First-principles data

amorphous Hf₂₄.₇La₅.₈Ti₃.₈O₆₅.₇ by r2SCAN+rVV10 (remark: a learned potential made the glass) -> material density 8.275 g/cc, elastic modulus 126.620 GPa, average number of nearest neighbors per cation 6.383, average bond length d_avg 2.170 Å, formation energy E_f -3.707 eV/atom
IrAlSi₆ in No. 148 by r2SCAN -> D_calc 4.80 g/cc, E_coh 4.69 eV/atom, density of states at the Fermi level 0.26 per eV per atom
NiRh₂ in No. 71 by r2SCAN -> D_calc 11.40 g/cc, energy above the lowest-energy combination of other phases 41 meV per atom, E_coh 5.14 eV/atom, density of states at the Fermi level 1.39 per eV per atom
BaZnGa₂Ge in No. 119 by r2SCAN -> D_calc 6.206 g/cc, nearest-neighbor distance averaged over all atoms 2.800 Å, lattice parameter along the a axis 4.578 Å, cell parameter along the c axis 10.59 Å, ⟨dNN⟩ (Ge site, 4-fold coordination) 2.656 Å